DFT results

| Compound | Space group | Case | Functional | E_vac − E_CBM [eV] |
|---|---|---|---|---|
| Ba2Ag(PO4)2 | C2/m | (20-1) surface, ending in Ba over O, from the bulk band edges | r2SCAN | 3.61 |
| lanthanum bismuth copper sulfide La2BiCuS5 | Pnma, No. 62 | (101) surface, top layer a half layer of S, then S, from the bulk band edges | r2SCAN | 4.55 |
| cubic MgO2(110) surface | - | top layer O, then Mg2O2, from the bulk band edges | r2SCAN | 1.78 |
| Cu2InGaSe4 | I-4 | (102) surface, ending in Se over Cu2InGaSe2, from the bulk band edges | HSE06 | 4.56 |
| silver magnesium tin selenide Ag2MgSnSe4 | I-4, No. 82 | (001) surface, top layer a half layer of AgMg, then 2 Se, from the bulk band edges | r²SCAN+rVV10 | 5.42 |
| AgAlO2 | P63/mmc | (10-10) surface, ending in AgO2 over 2 Al, from the bulk band edges | HSE06 | 3.53 |
| BaSrMnSe3 | Pnma | (001) surface, ending in Mn over Se, from the bulk band edges | r²SCAN+rVV10 | 3.16 |
| lithium bismuth fluoride LiBiF4 | I41/a, No. 88 | (112) surface, top layer F, then 2 F, from the bulk band edges | HSE06 | 2.22 |
| cadmium zinc oxide CdZnO2 | Pna21, No. 33 | (110) surface, top layer O, then Zn, from the bulk band edges | HSE06 | 5.15 |
| Sn5O10P2(010) surface | P-1, No. 2 | top layer O, then O and 2 Sn, from the bulk band edges | r2SCAN | 3.24 |
| Zn5SSe2Te2(100) surface | I-4m2, No. 119 | 4.1 Å film | r2SCAN | 3.20 |
| zinc tungsten oxide Zn2WO4 | C2/c, No. 15 | (110) surface, top layer Zn, then O, from the bulk band edges | r²SCAN+U | 2.76 |